Simulation summary

- C15H18Br3ClO3 (C2, monoclinic): r²SCAN+rVV10 electrons per atom (filled shells, Br 4p) 5.1, band centre from the valence band top (filled shells, Br 4p) -1.78 eV, electrons per atom (filled shells, Cl 3p) 5.1, band centre from the valence band top (filled shells, Cl 3p) -2.53 eV
- CaNiGe2Si (I4mm, tetragonal): r²SCAN colour CIELAB (L*) 77, colour CIELAB (a*) 1, colour CIELAB (b*) -5, colour CIELAB (C*) 5